At the optB88-vdW level, Ce₃Ga₃Ge₂O₁₀S₃ (space group #190) shows a total spin moment of 3.00 μB per formula unit.

At the r2SCAN level, NaTa3N5 (space group Cmcm) shows a total spin moment per formula unit of 0.00 μB.

At the r2SCAN+rVV10 level, Li₂SO₄·H₂O (space group #4) shows a total spin moment of 0.00 μB/formula unit.

At the PBE level, BaCuAu (space group #187) shows a total magnetic moment of 0.00 μB/formula unit.

According to r2SCAN, Zr₂Al₅Si (space group #11) has a magnetic moment of 0.00 μB per formula unit.

At the r2SCAN level, Tb₂FeNiSi₂ (space group #31) (remark: 4f moments left out) shows a total moment μ_tot of 0.00 μB per formula unit.

According to r2SCAN+U+rVV10, RaCoCl₄ (space group #141) has a total magnetic moment of 0.00 μB per formula unit.

At the r2SCAN+rVV10 level, SrCaMgAs₂ (space group #36) shows a magnetic moment per formula unit of 0.00 μB.

According to PBEsol, CeP2 (space group P21/c) has a total spin moment per formula unit of 0.26 μB.

According to r2SCAN, VNiPt₇ (space group #149) has a magnetic moment per formula unit of 0.51 μB.

At the r2SCAN level, TiRuRhGe (space group #216) (remark: the magnetic order is undecided) shows a total magnetic moment of 1.0 μB/formula unit.

At the r2SCAN+rVV10 level, Cr₂CuAs₂ (space group #71) (remark: the magnetic order is undecided) shows a magnetic moment of 0.00 μB per formula unit.

At the rev-vdW-DF2 level, Sn2TeI2 (space group R-3m) shows a net magnetic moment of 0.00 μB per formula unit.

According to r2SCAN+rVV10, Tl₂ReTcS₄ (space group #1) has a net magnetic moment per f.u. of 0.00 Bohr magnetons.

According to HSEsol, CoTi₇(CO₃)₁₆ (space group #2) (remark: the magnetic order is undecided) has a total moment μ_tot of 5.00 μB per formula unit.

According to r2SCAN, Ba₃F₈ (space group #8) has a total magnetic moment of 2.00 μB per formula unit.

At the r2SCAN level, CoRuIr (space group #63) shows a magnetic moment of 0.00 μB per formula unit.

At the r2SCAN level, Rb₂TcOF₄ (space group #63) shows a magnetic moment of 0.00 μB per formula unit.

At the r2SCAN level, GdHg2F8 (space group I-42m) shows a net magnetic moment of 6.00 μB per formula unit.

At the HSE06 level, monoclinic Y₂MoO₆ shows a magnetic moment of 0.00 μB per formula unit.

At the r2SCAN level, Na₂Au₃Sn (space group #166) shows a total spin moment per formula unit of 0.00 μB.

According to PBE, ScTiRe₂ (space group #225) has a magnetic moment of 0.00 μB per formula unit.

According to mTASK, HfFeIr₂ (space group #123) (remark: another spin order may be lower) has a net magnetic moment of 3.15 μB per formula unit.

According to r2SCAN, CaGe3Se6 (space group R3) has a total spin moment of 0.00 μB per formula unit.